r2SCAN+rVV10 predicts that In4 Mn1 Se8 Sn1 (space group R3m) has a magnitude of ms(Mn) with SOC of 4.31 μB and a net spin magnetic moment including spin–orbit interaction of 4.79 μB per formula unit.
r2SCAN+rVV10 with HSE06 band edges gives substitutional sulfur on the chlorine site (S_Cl) in Ag1 Cl2 Cs1 (space group Cmcm) (4c site at fractional coordinates (0, 0.72, 0.25), growth optimized for forming this defect) (remark: further charges may be stable) a formation energy for EF in the middle of the band gap of 0.36 eV.
r2SCAN gives ordered Hf0.5Zr2.5C2 (space group C2/m) an incompressibility of 164 GPa.
HSE12s gives palladium monogermanide (PdGe) (space group P213) (10 GPa) a DOS within ~0.2 eV of EF of 0.236 states/eV per atom.
r2SCAN with spin–orbit coupling predicts that S2 Sr1 Zn1 (space group Pnma) has an electronic band gap at the r2SCAN+SOC level of 3.10 eV.
PBEsol gives Cu2 In1 Mg3 (space group P4/mmm) (-1.5% (001) biaxial strain) a softest optical mode frequency at q = 0 (negative if unstable) of 58.94 cm^-1.
r2SCAN gives Ag2 In9 Sr3 (space group Immm) an avg. Bader charge (Sr) of 1.35 e, an avg. Bader charge (Ag) of -0.44 e and an avg. Bader charge (In) of -0.35 e.
r2SCAN gives Pt2 Sn2 Zn3 (space group P63/mmc) a color coordinate L* of 79, a CIELAB a* of 3, a color parameter b* of 0.00 and a CIE 1976 a,b chroma of 3.